Compound & Symmetry & Method & Remark & Result \\
\hline
Co$_{9}$Nb$_{6}$Sb$_{8}$ & No. 216 & r2SCAN & - & cell volume V (92 atoms) 1643 Å³; volume per atom 17.86 Å³ \\
silicon-II & - & PET-OMat-S (machine-learned potential) & - & cell volume 61.22 Å³; number of atoms in the cell 4 \\
Lu$_{2}$S$_{2}$BrI & No. 25 & rVV10 & - & unit cell volume (6 atoms) 181.0 Å³ \\
Lu2PdZnO6 & R-3 & WC & - & unit cell volume (hexagonal axes) 349.9 Å³; number of formula units Z 3 \\
InAl2P2As & I-4m2 & WC & - & cell volume 273.5 Å³; number of atoms in the cell 12 \\
CdSn2Te3 & P-3m1 & r2SCAN & - & volume of the conventional unit cell 185.6 Å³; number of atoms in the cell 6; volume per atom 30.93 Å³ \\
In$_{2}$CuSbF$_{14}$ & No. 2 & HSE06+D3 & - & unit cell volume 524.9 Å³; number of atoms in the cell 36 \\
Pb$_{7}$S$_{4}$Se$_{3}$ & No. 166 & PET-OMat-S (machine-learned potential) & - & volume of the unit cell (hexagonal axes) 1189 Å³; number of atoms in the cell 42 \\
Pu$_{2}$Rb$_{2}$O$_{5}$ & No. 123 & r2SCAN & - & volume of the conventional unit cell 168.6 Å³; number of atoms in the cell 9 \\
GaCoGe & No. 216 & r2SCAN & - & conventional cell volume (12 atoms) 174.2 Å³ \\
Ru$_{2}$V$_{4}$N & No. 227 & PBEsol & - & unit cell volume 1350 Å³; number of formula units Z 16 \\
Al$_{4}$Au$_{2}$PtPdSr$_{2}$ & No. 38 & PET-OMat-S (machine-learned potential) & - & cell volume 424.3 Å³; number of atoms in the cell 20; volume per atom 21.21 Å³ \\
Mo$_{3}$WS$_{8}$ & No. 187 & GFN1-xTB (tight binding) & doubtful: it relaxed to a cell whose proportions differ from the given one's by over 8% & volume of the unit cell 210.7 Å³; number of atoms in the cell 12 \\
RuNb$_{2}$ & No. 69 & r2SCAN & - & volume of the unit cell 198.4 Å³; number of atoms in the cell 12 \\
AgKCl$_{3}$ & No. 87 & HSEsol & - & unit cell volume (Z = 4) 504.4 Å³; volume per atom 25.22 Å³ \\
C$_{13}$H$_{7}$Cl$_{2}$FO$_{2}$ & No. 4 & r2SCAN+rVV10 & - & volume of the conventional unit cell 558.0 Å³; number of formula units Z 2; volume per atom 11.16 Å³ \\
NbGe & No. 63 & r2SCAN & - & conventional cell volume 133.8 Å³; number of atoms in the cell 8; volume per atom 16.72 Å³ \\
KSO$_{4}$ & No. 2 & PBE0 & doubtful: it relaxed to a cell whose proportions differ from the given one's by over 8% & volume of the unit cell (12 atoms) 196.1 Å³ \\
Ni$_{3}$MnFe & No. 44 & PBEsol & - & conventional cell volume (Z = 2) 108.2 Å³; volume per atom 10.82 Å³ \\
TiNbCN & No. 156 & r2SCAN & - & volume of the unit cell 42.89 Å³; number of formula units Z 1 \\
Mg$_{4}$N$_{2}$HF & No. 74 & SCAN+rVV10 & - & conventional cell volume 348.3 Å³; number of formula units Z 4 \\
TiSnO2 & P2/m & r2SCAN+U+rVV10 & - & unit-cell volume 716.2 Å³; number of formula units Z 12 \\
fcc hafnium & - & PBE & - & conventional cell volume 90.58 Å³; number of atoms in the cell 4 \\
AlFeCr$_{2}$ & No. 216 & r2SCAN & doubtful & unit cell volume 201.6 Å³; number of formula units Z 4 \\